Formula  Space group  Method  Remark  Result
monoclinic Ga4 In5  C2/m, monoclinic  r²SCAN  -  elastic stiffness C11 54.7 GPa; elastic stiffness C12 32.9 GPa; elastic stiffness C13 39.8 GPa; elastic stiffness C22 67.5 GPa; elastic stiffness C23 38.8 GPa; elastic stiffness C33 72.5 GPa
tetragonal Mn1 O6 Ra2 Ta1  I4/mmm, tetragonal  r2SCAN+U  -  largest local spin moment inside an integration sphere 3.36 μ_B
orthorhombic C2 Co1 Sc1  Amm2, orthorhombic  MACE-MPA-0 (machine-learned potential)  -  K0 183 GPa
hexagonal Ag1 Dy1 Si1  P6̄2m, hexagonal  r²SCAN  -  reflectance (λ = 450 nm) 48 %; reflectance (λ = 550 nm) 46 %; reflectance (λ = 633 nm) 46 %; reflectance (λ = 650 nm) 47 %
Hf3Rh2AuAl3  P-62m  SevenNet-0 (machine-learned potential)  doubtful: it relaxed to a cell whose proportions differ from the given one's by over 8%  frequency of the lowest Γ-point optical mode (negative values denote imaginary frequencies) 60.12 cm^-1
KCu(HSeO3)2Br  P2/c  r²SCAN  -  conduction-band effective mass at 13° from [101̄] 11 m_0; conduction-band effective mass at 16° from [101] 15 m_0
monoclinic Cl2 H8 N4 Zn1  C2/m, monoclinic  r2SCAN+rVV10  -  elastic stiffness C11 57.2 GPa; elastic stiffness C12 21.4 GPa; elastic stiffness C13 22.7 GPa; elastic stiffness C22 46.7 GPa; elastic stiffness C23 16.2 GPa; elastic stiffness C33 82.2 GPa
Au(100) [Fm3̄m]/HfSiO₄(110) [I4₁/amd] interface  -  r2SCAN+rVV10  this method failed a lab check: work of separation  work of separation 0.486 J m⁻²
P4/mmm TiAlN2(001) [rock salt (100)] on Fm-3m Li2O(111)  -  r2SCAN+rVV10 with HSE06 band edges  this method failed a lab check: a barrier's change between two metals on one substrate  n-type SBH 1.24 eV; p-type SBH 5.43 eV
orthorhombic Au1 Mg2 Sr1  Cmcm, orthorhombic  r²SCAN  metallic, and in good metals electrons carry most of the heat  electronic contribution to the thermal conductivity at 300 K (Wiedemann–Franz law) 41 W m⁻¹ K⁻¹; ratio of bulk to shear moduli (K/G) 1.86; compressional wave velocity 3.53 km s⁻¹; transverse elastic wave velocity vt 1.98 km s⁻¹; average sound velocity 2.20 km s⁻¹; Debye temp. 221 K; minimum lattice thermal conductivity 0.47 W m⁻¹ K⁻¹
Bi₂Te₂Se(0001) [R3̄m] on Si₃N₄(101̄0) [P6₃/m]  -  r2SCAN+rVV10 with HSE06 band edges  -  valence-band offset (Bi₂Te₂Se minus Si₃N₄) 1.27 eV; conduction-band offset (Bi₂Te₂Se minus Si₃N₄) -4.23 eV
InB2AlN4  I-4  evGW@r2SCAN  -  calculated bandgap 4.5 eV